- BAlPSb (Pmm2, no. 25): GGA-PBEsol conventional cell volume 74.32 Å³, number of atoms in the cell 4, volume per atom 18.58 Å³